{"compound": "Li2NiPbO4", "space_group": "P2/m", "method": "GGA-PBEsol", "cell volume (Z = 1) [Å³]": 82.44}
{"compound": "Zr₂Ni", "space_group": "I4/mcm", "method": "GGA-PBEsol", "unit cell volume [Å³]": 212.2, "number of atoms in the cell": 12}
{"compound": "Bi₃SbTe₂", "space_group": "C2/c", "method": "rev-vdW-DF2", "conventional cell volume [Å³]": 792.7, "number of atoms in the cell": 24, "volume per atom [Å³]": 33.03}
{"compound": "Ca₂LaS₃", "space_group": "P3̄m1", "method": "HSE", "cell volume [Å³]": 142.7, "number of atoms in the cell": 6}